Computed values

formula	symmetry	method	formation enthalpy [eV/atom]	measured
alpha-Ga2O3	R-3c, No. 167	r²SCAN+U	-2.2	Ga2O3 (C2/m): formation enthalpy -1080 kJ/mol (298 K)